Calculated properties

Si₃C₂Ge (P3m1) by LDA → unit cell volume 160.1 Å³, number of atoms in the cell 12, volume per atom 13.34 Å³